First-principles data

We ran r2SCAN+rVV10 on AlWO<sub>4</sub> (20-1) on top of AgAlSe<sub>2</sub> (101) and found that its work of separation is 1.01 J m-2, its minimum atom–atom distance between film and substrate is 1.83 Å and its dipole-induced potential shift at the interface is -0.78 eV. When Fm-3m ErAs(100) on Fm-3m Cu(111), fit 3 is calculated with r2SCAN+rVV10, the work of separation is 1.90 J m-2, the minimum atom–atom distance between film and substrate is 2.40 Å and the V<sub>CPD</sub> is -0.861 eV. We ran r2SCAN+rVV10 on ZrCoBi (110) on top of MgO (100) and found that its work of separation is 0.70 J m-2, its minimum atom–atom distance between film and substrate is 2.48 Å and its dipole-induced potential shift at the interface is 1.81 eV. When MgAl<sub>2</sub>O<sub>4</sub> (111) on top of SrCO<sub>3</sub> (001) is calculated with r2SCAN+rVV10, the work of separation is 2.07 J m-2, the minimum atom–atom distance between film and substrate is 1.80 Å and the dipole-induced potential shift at the interface is 0.969 eV. We ran r2SCAN+rVV10 on Au (100) on top of RuSi (100) (remark: this method failed a lab check: work of separation) and found that its work of separation is 2.72 J m-2. We ran r2SCAN+rVV10 on TiO<sub>2</sub> (112) [I4<sub>1</sub>/amd] on top of FeP<sub>2</sub> (101) and found that its work of separation is 1.17 J m-2, its minimum atom–atom distance between film and substrate is 1.95 Å and its dipole-induced potential shift at the interface is 0.807 eV. We ran r2SCAN+rVV10 on R-3m KLaS2(10-14) on P-4m2 InGaAs2(100) [zincblende (110)] and found that its work of separation is 0.57 J m-2, its minimum atom–atom distance between film and substrate is 2.63 Å and its dipole-induced potential shift at the interface is -1.41 eV. When Pca21 HfO2(100) on Cmcm MgTi2O5(110) is calculated with r2SCAN+rVV10, the work of separation is 1.58 J m-2, the minimum atom–atom distance between film and substrate is 1.88 Å and the dipole-induced potential shift at the interface is 1.13 eV. When Ti<sub>5</sub>Si<sub>3</sub> (10-10) on top of AlF<sub>3</sub> (01-12) is calculated with r2SCAN+rVV10 (remark: this method failed a lab check: work of separation), the work of separation is 1.25 J m-2. When Fm-3m SnTe(100) on P63/mmc BN(0001), fit 2 is calculated with r2SCAN+rVV10, the work of separation is 0.330 J m-2, the minimum atom–atom distance between film and substrate is 3.60 Å and the dipole-induced potential shift at the interface is 0.341 eV. When HfSiO<sub>4</sub> (101) on top of Ga<sub>2</sub>AsP (112) [zincblende (110)] is calculated with r2SCAN+rVV10, the work of separation is 0.58 J m-2, the minimum atom–atom distance between film and substrate is 1.99 Å and the dipole-induced potential shift at the interface is -0.34 eV. We ran r2SCAN+rVV10 on P213 PtAl(100) on Fm-3m Cu(100) and found that its work of separation is 3.21 J m-2, its minimum atom–atom distance between film and substrate is 2.42 Å and its V<sub>CPD</sub> is 0.117 eV. We ran r2SCAN+rVV10 on Mg<sub>2</sub>NF (001) on top of IrP<sub>3</sub> (100) and found that its work of separation is 1.53 J m-2, its minimum atom–atom distance between film and substrate is 1.71 Å and its dipole-induced potential shift at the interface is -2.72 eV. When GaP (110) on top of MgSc<sub>2</sub>S<sub>4</sub> (110) is calculated with r2SCAN+rVV10, the work of separation is 0.70 J m-2, the minimum atom–atom distance between film and substrate is 2.34 Å and the dipole-induced potential shift at the interface is 0.46 eV. We ran r2SCAN+rVV10 on R-3c Cr2O3(10-11) on C2/c LiTa3O8(010) and found that its work of separation is 2.32 J m-2, its minimum atom–atom distance between film and substrate is 1.95 Å and its dipole-induced potential shift at the interface is -1.00 eV. We ran r2SCAN+rVV10 on R-3m NaInS2(10-11) on C2/c SrSiO3(100), fit 3 and found that its work of separation is 0.703 J m-2, its minimum atom–atom distance between film and substrate is 2.24 Å and its dipole-induced potential shift at the interface is 1.07 eV. We ran r2SCAN+rVV10 on Mo(110) on PbWO4(001) (scheelite structure) (remark: this method failed a lab check: a work of adhesion's change between two substrates) and found that its work of separation is 1.50 J m-2, its W<sub>adh</sub> (upper limit 2 × metal surface energy) is 1.50 J m-2 and its wetting angle is 124 deg. When Im-3m Ta(110) on I-42d AgAlSe2(110) is calculated with r2SCAN+rVV10 (remark: this method failed a lab check: work of separation), the work of separation is 2.41 J m-2. When VNi<sub>3</sub> (001) on top of NaAlF<sub>4</sub> (010) is calculated with r2SCAN+rVV10 (remark: this method failed a lab check: work of separation), the work of separation is 0.603 J m-2. We ran r2SCAN+rVV10 on CdP<sub>2</sub> (100) on top of BeSe (110) and found that its work of separation is 0.758 J m-2, its minimum atom–atom distance between film and substrate is 2.26 Å and its dipole-induced potential shift at the interface is -0.740 eV. When Fm-3m Pt(100) on Fdd2 Y3Ge5(001) is calculated with r2SCAN+rVV10, the work of separation is 5.00 J m-2, the minimum atom–atom distance between film and substrate is 2.43 Å and the V<sub>CPD</sub> is 1.36 eV. When CdTe (110) on top of SrO (100) is calculated with r2SCAN+rVV10, the work of separation is 0.386 J m-2, the minimum atom–atom distance between film and substrate is 2.22 Å and the dipole-induced potential shift at the interface is 1.68 eV. When Ni (001) deposited on ZrO<sub>2</sub> (111) (baddeleyite structure) is calculated with r2SCAN+rVV10 (remark: this method failed a lab check: a work of adhesion's change between two substrates), the work of separation is 1.65 J m-2, the W<sub>adh</sub> (upper limit 2 × metal surface energy) is 1.65 J m-2 and the wetting angle is 116 deg. When Ni on ZrO2 is measured, the work of adhesion is 0.9 J/m² (liquid metal). We ran r2SCAN+rVV10 on LuRh<sub>2</sub> (100) on top of α-W (100), fit 4 and found that its work of separation is 5.37 J m-2, its minimum atom–atom distance between film and substrate is 2.57 Å and its V<sub>CPD</sub> is 0.191 eV.